Calculated properties

With HSE06 hybrid DFT, we obtain for Ti$_{2}$SiN [R$\bar{3}$m, No. 166] an electronic density of states near the Fermi level (within about 0.2 eV) of 0.512 states/eV per atom and a mean carrier speed at the Fermi energy of 5.138 10⁵ m/s.

With r2SCAN meta-GGA, we obtain for SrY$_{2}$Pt$_{9}$ [R$\bar{3}$m, No. 166] an ε$_{1}$ at 633 nm of -7.2 and an absorptive part ε$_{2}$ of the complex permittivity for 633 nm light of 25.

With r2SCAN meta-GGA, we obtain for MgSc(CN$_{2}$)N [R3m, No. 160] a ρ of 3.07 g/cm^3, an energy above the convex hull of competing phases of 71 meV atom⁻¹ and a cohesive energy of 5.78 eV/atom.

With r²SCAN+rVV10, we obtain for EuSn$_{2}$O$_{2}$(OH)$_{2}$ [P2$_{1}$, No. 4] a volume per atom of 15 Å^3/atom.

With r²SCAN + spin-orbit coupling, we obtain for ZnGeAs$_{2}$ [P$\bar{4}$m2, No. 115] (remark: The undoped crystal's own electrons and holes change the coefficient by 10 μV/K or more up to 10²⁰ per cm³ at 300 K, up to 10²⁰ at 600 K and up to 10²⁰ at 900 K, and the second set's often at heavier doping and lower temperature too. Those values, of which some even have their sign reversed, hang on the overlap, and on giving electrons and holes the same relaxation time. r2SCAN can close a real gap) an intrinsic carrier density at 300 K of 3.8e+19 cm⁻³, an intrinsic carrier density at 600 K of 5.2e+19 cm⁻³ and an intrinsic carrier density at 900 K of 7.5e+19 cm⁻³.

With HSE06 + spin-orbit coupling, we obtain for the AlGaAs (43.75% Al)–GaAs heterointerface grown on AlAs$_{0.75}$P$_{0.25}$(001) a conduction-band edge of the second layer above that of the first layer of -0.294 eV, a valence-band edge of the first layer above that of the second layer of -0.253 eV, a theoretical band gap E$_{g}$ of the first layer of 1.89 eV and a theoretical band gap E$_{g}$ of the second layer of 1.34 eV.

With r²SCAN+D3(BJ)-ATM, we obtain for fluorine substituting for boron in Ba$_{2}$Pd$_{6}$BAs [R$\bar{3}$m, No. 166] (1 in 4) an electronic density of states near the Fermi level (within about 0.4 eV) of 0.453 states/eV per atom.

Calculations on BiCuOS [P4/nmm, No. 129] with r2SCAN meta-GGA (remark: without LO-TO splitting) yield a highest optical phonon frequency at Γ of 444 1/cm.